Within GFN1-xTB (tight binding), 1T-NbSe₂ (P3̄m1, trigonal) is found to have a unit-cell volume of 51.82 Å³ and a number of atoms in the cell of 3.

AsGaInSb (Pmm2, orthorhombic) was studied in PET-MAD-S 1.6 (machine-learned potential), where its unit-cell volume equals 114.4 Å³, its number of formula units Z equals 1 and its volume per atom equals 28.61 Å³.

BaFeP (P4/nmm, tetragonal) was studied in MACE-MPA-0 (machine-learned potential), where its unit-cell volume (Z = 2) equals 150.6 Å³.

Li2C2N8·2H2O (P-1) was studied in r2SCAN+rVV10, where its unit-cell volume (18 atoms) equals 176.0 Å³ and its volume per atom equals 9.780 Å³.

ordered W₀.₅Mo₀.₅N (Pmm2, orthorhombic) was studied in DFT (LDA), where its unit-cell volume (4 atoms) equals 39.55 Å³.

AlF₄Ga₃S₄ (P3m1, trigonal) was studied in r2SCAN+D3(BJ), where its unit-cell volume equals 229.0 Å³ and its number of formula units Z equals 1.

Within DFT-PBEsol, BaCaLi2Zn2 (P-3m1) is found to have a unit-cell volume of 156.4 Å³ and a number of atoms in the cell of 6.

Ac2MgZrTe6 (P21/c) was studied in r2SCAN+rVV10, where its unit-cell volume (Z = 2) equals 661.8 Å³.

Within DFT-r2SCAN, MoRu (Cmmm, orthorhombic) is found to have a unit-cell volume (Z = 4) of 117.0 Å³.

Within DFT-PBEsol, Cu₅Pd₄ (C2/m, monoclinic) is found to have a unit-cell volume of 233.6 Å³, a number of atoms in the cell of 18 and a volume per atom of 12.98 Å³.

Within GFN1-xTB (tight binding), CGe₃Si₄ (Pm, monoclinic) is found to have a unit-cell volume of 158.3 Å³ and a number of formula units Z of 1.

Within DFT-r2SCAN, Al₂Ba₃Sb₄ (Pnnm, orthorhombic) is found to have a unit-cell volume (Z = 2) of 665.5 Å³.

O₅Rb₂Se₂ (P1, triclinic) was studied in DFT-r2SCAN, where its unit-cell volume equals 190.0 Å³ and its number of formula units Z equals 1.

Within r2SCAN+rVV10, C₂H₂AgN₃ (P1̄, triclinic) is found to have a unit-cell volume (Z = 8) of 734.1 Å³ and a volume per atom of 11.47 Å³.

ordered K₀.₅Na₀.₅I (R3̄m, rhombohedral) was studied in DFT-PBEsol, where its unit-cell volume (hexagonal axes) equals 450.2 Å³ and its number of atoms in the cell equals 12.

AlIn₃N₄ (Cm, monoclinic) was studied in GFN1-xTB (tight binding), where its unit-cell volume equals 257.2 Å³ and its number of formula units Z equals 2.

Within DFT-r2SCAN, PReTcV (I4̄, tetragonal) is found to have a unit-cell volume (32 atoms) of 424.6 Å³.

Within DFT-PBEsol, BiPO4 (Cmcm) is found to have a unit-cell volume of 319.2 Å³, a number of formula units Z of 4 and a volume per atom of 13.30 Å³.

Within DFT-r2SCAN, ordered Mg₀.₅Zn₀.₂₅Cd₀.₂₅S (I4̄, tetragonal) is found to have a unit-cell volume (16 atoms) of 359.9 Å³ and a volume per atom of 22.49 Å³.

BiC₂V (P3m1, trigonal) was studied in vdW-DF-C09, where its unit-cell volume equals 125.4 Å³ and its number of atoms in the cell equals 8.

HfNbBN (R3m) was studied in DFT-r2SCAN, where its unit-cell volume (hexagonal axes) equals 145.0 Å³ and its number of formula units Z equals 3.

ordered Sn₀.₅Ge₀.₅O (P4mm, tetragonal) was studied in r2SCAN+rVV10, where its unit-cell volume equals 61.40 Å³ and its number of atoms in the cell equals 4.

Sc3Ir3Ge2Si (P-62m) was studied in DFT-r2SCAN, where its unit-cell volume equals 144.5 Å³, its number of formula units Z equals 1 and its volume per atom equals 16.06 Å³.

Within MS0, Co₂P₂Ta (P3̄m1, trigonal) is found to have a unit-cell volume (5 atoms) of 64.16 Å³.